{"formula": "a-SiTeSe (atomic ratio Si:Te:Se = 23:51:26)", "xc": "r²SCAN+rVV10", "remark": "a learned potential made the glass; this method failed its lab check; its conductivities tend to be low", "AF thermal conductivity at 300 K [W/m·K]": 0.115, "thermal diffusivity at 300 K [mm²/s]": 0.102}